| formula | space group | case | method | remark | result |
|---|---|---|---|---|---|
| silver magnesium tin sulfide Ag$_{2}$MgSnS$_{4}$ | I$\bar{4}$ | N replacing S, in the growth that favours it most | r2SCAN with HSE06 band edges | - | defect formation energy at the valence band maximum (q = +3) 4.19 eV; defect formation energy at the valence band maximum (q = +2) 3.87 eV; defect formation energy at the valence band maximum (q = +1) 4.37 eV; defect formation energy at the valence band maximum (q = 0) 3.63 eV; defect formation energy at the valence band maximum (q = -1) 4.50 eV |
| hexagonal La$_{2}$O$_{3}$ | - | Zr replacing La next to a La-site vacancy | r2SCAN meta-GGA | the host may rearrange around Zr_La–v_La(0) | metastable trap level E$_{t}$ − E$_{v}$ (0/−1) 1.23 eV |
| Hf-Fe-Ir compound Hf$_{4}$FeIr$_{3}$ | I4/mmm | neutral Fe-site vacancy, Fe-rich | r2SCAN meta-GGA | - | unrelaxed defect formation energy 0.44 eV; change in total magnetic moment -2.3 μ_B |
| ZnNiO2 | R3m | spins up-up-down-down | DFT (PBEsol) | - | mean NN distance 1.939 angstrom |